r2SCAN run on La6RhO12 in No. 148, absolute temperature 300 K finished: median free path of the heat carriers = 55 nm, median group velocity vg of the heat carriers = 2.7 km s⁻¹, median lifetime of the phonons responsible for heat conduction = 15 ps
r2SCAN run on Cu3PSe3S in No. 8, absolute temperature 300 K finished: median free path of the heat carriers = 110 nm, median group velocity vg of the heat carriers = 2.4 km s⁻¹, median lifetime of the phonons responsible for heat conduction = 38 ps
r2SCAN run on SrDy2S4 in No. 62, absolute temperature 600 K finished: median free path of the heat carriers = 16 nm, median group velocity vg of the heat carriers = 2.2 km s⁻¹, median lifetime of the phonons responsible for heat conduction = 5.2 ps
r2SCAN+U run on ZnNiScO4 in No. 15, absolute temperature 300 K finished: median free path of the heat carriers = 120 nm, median group velocity vg of the heat carriers = 3.6 km s⁻¹, median lifetime of the phonons responsible for heat conduction = 30 ps